With r2SCAN+U, we obtain for Br$_5$Ce$_2$ (space group P2$_1$/m, No. 11) a Ce 5d PDOS per atom integrated over occupied states of 1.6, a Ce 4f PDOS per atom integrated over occupied states of 1.3, a Ce 4f-band center vs. VBM (occupied states) of -1.35 eV, a Br 4p PDOS per atom integrated over occupied states of 5.3 and a Br 4p-band center vs. VBM (occupied states) of -4.52 eV.

Calculations on Zr2Al (space group Cmcm) with r2SCAN meta-GGA yield a Zr 4d PDOS per atom integrated over occupied states of 3.1, a band center ε_4d − E$_F$ of occupied Zr states of -1.55 eV, an Al 3p PDOS per atom integrated over occupied states of 2.3 and a band center ε_3p − E$_F$ of occupied Al states of -2.27 eV.

With r2SCAN meta-GGA, we obtain for LiPaCS (space group R-3m) a Pa 6d PDOS per atom integrated over occupied states of 2.7, a Pa 5f PDOS per atom integrated over occupied states of 1.6, a Pa 5f-band center vs. VBM (occupied states) of -1.69 eV, a C 2p PDOS per atom integrated over occupied states of 2.8, a C 2p-band center vs. VBM (occupied states) of -1.96 eV and a S 3p PDOS per atom integrated over occupied states of 4.9.

With r2SCAN meta-GGA, we obtain for Nb$_4$S$_2$Se$_2$Ta (space group C2/m, No. 12) a S 3p PDOS per atom integrated over occupied states of 4.3 and a band center ε_3p − E$_F$ of occupied S states of -5.85 eV.

With r2SCAN meta-GGA, we obtain for BaSbF6 (space group C2/m) a F 2p PDOS per atom integrated over occupied states of 5.6 and a F 2p-band center vs. VBM (occupied states) of -5.25 eV.

Calculations on FePtTa$_4$ (space group P4/mcc, No. 124) with r2SCAN meta-GGA yield a Ta 5d PDOS per atom integrated over occupied states of 4.0, a band center ε_5d − E$_F$ of occupied Ta states of -2.16 eV, a Fe 3d PDOS per atom integrated over occupied states of 6.8, a band center ε_3d − E$_F$ of occupied Fe states of -2.42 eV, a Pt 5d PDOS per atom integrated over occupied states of 8.7 and a band center ε_5d − E$_F$ of occupied Pt states of -4.82 eV.

Calculations on O$_7$RuY$_3$ (space group Amm2, No. 38) with r2SCAN meta-GGA yield an Y 4d PDOS per atom integrated over occupied states of 1.1, an Y 4d-band center vs. VBM (occupied states) of -2.79 eV, a Ru 4d PDOS per atom integrated over occupied states of 5.5, a Ru 4d-band center vs. VBM (occupied states) of -4.20 eV, an O 2p PDOS per atom integrated over occupied states of 4.9 and an O 2p-band center vs. VBM (occupied states) of -2.46 eV.

Calculations on SrFe2Al9 (space group P6/mmm) with r2SCAN meta-GGA yield a Fe 3d PDOS per atom integrated over occupied states of 7.2, a band center ε_3d − E$_F$ of occupied Fe states of -1.67 eV, an Al 3p PDOS per atom integrated over occupied states of 2.2 and a band center ε_3p − E$_F$ of occupied Al states of -3.30 eV.

With r2SCAN meta-GGA, we obtain for Zr3SnO4F6 (space group Fm-3m) an O 2p PDOS per atom integrated over occupied states of 4.9, an O 2p-band center vs. VBM (occupied states) of -3.62 eV, a F 2p PDOS per atom integrated over occupied states of 5.6 and a F 2p-band center vs. VBM (occupied states) of -5.12 eV.

Calculations on BaSnSr (space group Pnma, No. 62) with r2SCAN meta-GGA yield a Ba 5p PDOS per atom integrated over occupied states of 6.0, a Ba 5p-band center vs. VBM (occupied states) of -14.01 eV, a Sn 5s PDOS per atom integrated over occupied states of 1.7, a Sn 5s-band center vs. VBM (occupied states) of -6.46 eV, a Sn 5p PDOS per atom integrated over occupied states of 4.4 and a Sn 5p-band center vs. VBM (occupied states) of -1.07 eV.

Calculations on AgBiIn$_3$ (space group P2$_1$/m, No. 11) with r2SCAN+rVV10 yield an Ag 4d PDOS per atom integrated over occupied states of 9.7, a band center ε_4d − E$_F$ of occupied Ag states of -5.36 eV, an In 5s PDOS per atom integrated over occupied states of 1.3, a band center ε_5s − E$_F$ of occupied In states of -5.00 eV, an In 5p PDOS per atom integrated over occupied states of 1.9 and a band center ε_5p − E$_F$ of occupied In states of -3.44 eV.

Calculations on CoRe$_2$O$_8$·4H$_2$O (space group P-1, No. 2) with r2SCAN+U+rVV10 yield a H 1s PDOS per atom integrated over occupied states of 0.3 and a H 1s-band center vs. VBM (occupied states) of -7.53 eV.

Calculations on Al$_3$ClK$_4$O$_{12}$Si$_3$ (space group P-43n, No. 218) with r2SCAN meta-GGA yield a K 3p PDOS per atom integrated over occupied states of 6.0, a K 3p-band center vs. VBM (occupied states) of -10.98 eV, an Al 3p PDOS per atom integrated over occupied states of 0.7, an Al 3p-band center vs. VBM (occupied states) of -3.42 eV, a Si 3p PDOS per atom integrated over occupied states of 0.9 and a Si 3p-band center vs. VBM (occupied states) of -3.86 eV.

Calculations on CuGe$_3$La$_2$Pd$_4$ (space group P-4m2, No. 115) with r2SCAN meta-GGA yield a La 5d PDOS per atom integrated over occupied states of 2.1, a band center ε_5d − E$_F$ of occupied La states of -2.44 eV, a La 4f PDOS per atom integrated over occupied states of 0.2, a band center ε_4f − E$_F$ of occupied La states of -1.97 eV, a Pd 4d PDOS per atom integrated over occupied states of 9.2 and a band center ε_4d − E$_F$ of occupied Pd states of -3.51 eV.

Calculations on CrFe14Al (space group P4/mmm) with r2SCAN meta-GGA yield a Cr 3d PDOS per atom integrated over occupied states of 5.0, a band center ε_3d − E$_F$ of occupied Cr states of -3.13 eV, a Fe 3d PDOS per atom integrated over occupied states of 6.8, a band center ε_3d − E$_F$ of occupied Fe states of -2.52 eV, an Al 3p PDOS per atom integrated over occupied states of 2.9 and a band center ε_3p − E$_F$ of occupied Al states of -3.71 eV.

With r2SCAN meta-GGA, we obtain for Ge$_2$InY$_2$ (space group P4/mbm, No. 127) a Ge 4s PDOS per atom integrated over occupied states of 1.3, a band center ε_4s − E$_F$ of occupied Ge states of -8.99 eV, a Ge 4p PDOS per atom integrated over occupied states of 2.9 and a band center ε_4p − E$_F$ of occupied Ge states of -3.12 eV.

Calculations on Au$_7$Ga$_2$Zn$_2$ (space group Imm2, No. 44) with r2SCAN meta-GGA yield an Au 5d PDOS per atom integrated over occupied states of 9.7, a band center ε_5d − E$_F$ of occupied Au states of -4.90 eV, a Zn 3d PDOS per atom integrated over occupied states of 10, a band center ε_3d − E$_F$ of occupied Zn states of -7.85 eV, a Ga 4s PDOS per atom integrated over occupied states of 1.4 and a band center ε_4s − E$_F$ of occupied Ga states of -6.99 eV.

Calculations on Cu$_2$MgO$_8$V$_2$ (space group P2$_1$/c, No. 14) with r2SCAN+U yield a Cu 3d PDOS per atom integrated over occupied states of 9.1, a Cu 3d-band center vs. VBM (occupied states) of -3.28 eV, a V 3d PDOS per atom integrated over occupied states of 2.9, a V 3d-band center vs. VBM (occupied states) of -3.41 eV, an O 2p PDOS per atom integrated over occupied states of 5.0 and an O 2p-band center vs. VBM (occupied states) of -2.61 eV.

With r2SCAN meta-GGA, we obtain for Li$_2$NpS$_6$Sc$_2$ (space group C2/m, No. 12) a Sc 3d PDOS per atom integrated over occupied states of 1.6, a Np 6d PDOS per atom integrated over occupied states of 2.4, a Np 5f PDOS per atom integrated over occupied states of 3.9, a Np 5f-band center vs. VBM (occupied states) of -0.53 eV, a S 3p PDOS per atom integrated over occupied states of 4.8 and a S 3p-band center vs. VBM (occupied states) of -2.12 eV.

With r2SCAN meta-GGA, we obtain for Al$_2$ScY$_2$ (space group Immm, No. 71) an Y 4d PDOS per atom integrated over occupied states of 2.0, a band center ε_4d − E$_F$ of occupied Y states of -1.31 eV, a Sc 3d PDOS per atom integrated over occupied states of 1.7, a band center ε_3d − E$_F$ of occupied Sc states of -1.02 eV, an Al 3p PDOS per atom integrated over occupied states of 2.6 and a band center ε_3p − E$_F$ of occupied Al states of -1.61 eV.

Calculations on C$_{15}$H$_{15}$MnN$_4$O$_5$ (space group P-1, No. 2) with r2SCAN+rVV10 yield a Mn 3d PDOS per atom integrated over occupied states of 5.8, a Mn 3d-band center vs. VBM (occupied states) of -1.47 eV, a C 2p PDOS per atom integrated over occupied states of 2.6, a C 2p-band center vs. VBM (occupied states) of -5.25 eV, an O 2p PDOS per atom integrated over occupied states of 4.5 and an O 2p-band center vs. VBM (occupied states) of -4.99 eV.

With r2SCAN meta-GGA, we obtain for eulytite (bismuth orthosilicate) a Bi 6s PDOS per atom integrated over occupied states of 1.8, a Bi 6s-band center vs. VBM (occupied states) of -7.86 eV, a Bi 6p PDOS per atom integrated over occupied states of 1.3, a Bi 6p-band center vs. VBM (occupied states) of -3.88 eV, a Si 3p PDOS per atom integrated over occupied states of 0.9 and a Si 3p-band center vs. VBM (occupied states) of -4.21 eV.

Calculations on Au$_2$Ba$_3$Ca$_2$ (space group C2/m, No. 12) with r2SCAN meta-GGA yield a Ba 5p PDOS per atom integrated over occupied states of 6.0, a band center ε_5p − E$_F$ of occupied Ba states of -14.43 eV, an Au 5d PDOS per atom integrated over occupied states of 9.8 and a band center ε_5d − E$_F$ of occupied Au states of -4.71 eV.

With r2SCAN+rVV10, we obtain for BrHINa (space group Cm, No. 8) a H 1s PDOS per atom integrated over occupied states of 0.7, a H 1s-band center vs. VBM (occupied states) of -5.39 eV, an I 5p PDOS per atom integrated over occupied states of 5.4, an I 5p-band center vs. VBM (occupied states) of -0.86 eV, a Br 4p PDOS per atom integrated over occupied states of 5.5 and a Br 4p-band center vs. VBM (occupied states) of -1.91 eV.